Computed values

When NbCu3 (space group No. 139) is calculated with LDA, the lowest zone-center optical phonon frequency (negative if imaginary) is 176.3 cm-1.

We ran PET-OMat-S (machine-learned potential) on In3Al2PSb4 (space group No. 160) (+3% (0001) biaxial strain) and found that its lowest zone-center optical phonon frequency (negative if imaginary) is 25.36 cm-1.

We ran MACE-MPA-0 (machine-learned potential) on AgGaSi5 (space group No. 123) and found that its lowest zone-center optical phonon frequency (negative if imaginary) is -181.7 cm-1.

We ran PBEsol on InAl3P3As (space group No. 156) and found that its lowest zone-center optical phonon frequency (negative if imaginary) is 53.66 cm-1.

We ran SevenNet-l3i5 (machine-learned potential) on LaAg2Al2 (space group I4/mmm) and found that its lowest zone-center optical phonon frequency (negative if imaginary) is 75.06 cm-1.

When HfV3P2 (space group No. 107) (-0.75% (110) biaxial strain) is calculated with HSE06, the lowest zone-center optical phonon frequency (negative if imaginary) is 118.8 cm-1.

We ran r2SCAN on PtZnC4N4 (space group No. 132) and found that its lowest zone-center optical phonon frequency (negative if imaginary) is 37.00 cm-1, its direction-averaged optical dielectric constant is 2.680, its directionally averaged long-wavelength refractive index is 1.637 and its optical birefringence (extraordinary minus ordinary) is 0.133.

When Pt4S3Se5 (space group P3m1) (+3% biaxial strain in the (0001) plane) is calculated with r²SCAN+D3(BJ), the lowest zone-center optical phonon frequency (negative if imaginary) is 27.63 cm-1.

We ran rigid-ion Morse (force field) on MgGeO3 (space group R32) and found that its lowest zone-center optical phonon frequency (negative if imaginary) is 188.4 cm-1.

We ran EAM (force field) on Ta5Mo3 (space group No. 25) and found that its lowest zone-center optical phonon frequency (negative if imaginary) is 86.28 cm-1.

When Ir2Rh2Cu (space group No. 8) is calculated with HSE06, the lowest zone-center optical phonon frequency (negative if imaginary) is 149.0 cm-1.

We ran PBEsol on TiOsIrAl (space group No. 216) and found that its lowest zone-center optical phonon frequency (negative if imaginary) is 190.8 cm-1.